r²SCAN run on Ni5FeMn4 [No. 83] finished: formation energy per atom = -0.21 eV/atom
r²SCAN run on ordered Mg0.25Hg0.5Zn0.25S [No. 7] finished: total magnetic moment per atom = 0.00 μ_B/atom
r²SCAN run on VTi3C3N [No. 221] finished: K0 = 287 GPa
PBEsol, quasi-harmonic to first order run on CeAlSi2 [P-3m1] finished: linear thermal expansivity α averaged from 300 K to 1000 K using the PBEsol functional = 12.1 ppm/K, direction-averaged linear CTE at 300 K from PBEsol = 10.6 ppm/K, PBEsol Grüneisen parameter γ at 300 K = 1.41, (∂P/∂T)_V at 300 K from PBEsol = 2.73 MPa/K
r²SCAN run on YPtAl [Pnma] finished: total magnetic moment per atom = 0.00 μ_B/atom
GGA-PBE run on Hf3BaO6 [No. 123] (remark: doubtful: it includes the strain energy of another functional's geometry) finished: formation energy per atom = -2.75 eV/atom
r²SCAN run on PdNa2H3 [No. 71] finished: average volume per atom = 12.3 A^3/atom
r2SCAN, of the electrons alone, at long wavelengths run on AlBeNaN2 [No. 10] finished: optical index n = 2.011, refractive index anisotropy (Δn) = 0.041